We ran r2SCAN+rVV10 on Ba$_{3}$TbInS$_{6}$ (R$\bar{3}$c) and found that its ΔE(VB1–VB2) is 0.00 eV.